| compound | space group | theory | result |
|---|---|---|---|
| FeWO4 | P-1 | r²SCAN+U | unit cell volume 151.0 Å³; number of atoms in the cell 12 |
| Ni3RhAl6 | Amm2 | r2SCAN meta-GGA | unit-cell volume 256.6 Å³; number of formula units Z 2 |
| Rb2HgTe2 | Ibam | GGA-PBE | unit cell volume (20 atoms) 875.4 Å³ |
| Na2Al2Sb2O7 | P321 | GGA-PBE | cell volume V (13 atoms) 205.3 Å³ |
| Ga2Ge3N4 | R-3m | r2SCAN meta-GGA | unit cell volume (hexagonal axes, 27 atoms) 365.0 Å³ |
| HfZrMo2Si2 | Cm | GGA-PBEsol | conventional cell volume 194.2 Å³; number of formula units Z 2 |
| CrMnSn4 | P4/nbm | r2SCAN meta-GGA | volume of the unit cell 256.7 Å³; number of atoms in the cell 12 |
| Ag2Se | I4/mmm | r2SCAN meta-GGA | unit-cell volume 130.5 Å³; number of atoms in the cell 6 |
| Pt3LiPd | Cm | PET-OMat-S (machine-learned potential) | conventional cell volume (Z = 2) 149.2 Å³ |
| TaIr2Cu | P4/mmm | DFT-LDA | unit-cell volume (4 atoms) 55.49 Å³ |
| Ta5Hg | C2/m | r2SCAN meta-GGA | unit cell volume 445.2 Å³; number of atoms in the cell 24 |
| ZrV3Co4Ge4 | Pm | HSE06 hybrid DFT | unit cell volume (12 atoms) 156.9 Å³; volume per atom 13.07 Å³ |
| HfNiSi4 | R-3m | MACE-MPA-0 (machine-learned potential) | cell volume V (hexagonal axes) 279.5 Å³; number of formula units Z 3 |
| CsKLaBiTe4 | P2/m | GGA-PBEsol | volume of the conventional unit cell (Z = 1) 314.7 Å³ |
| TaW5Re | Fmm2 | r2SCAN meta-GGA | cell volume 447.8 Å³; number of formula units Z 4; volume per atom 15.99 Å³ |
| bct Si | I4/mmm | HSE06 hybrid DFT | conventional cell volume 169.4 Å³; number of atoms in the cell 8; volume per atom 21.17 Å³ |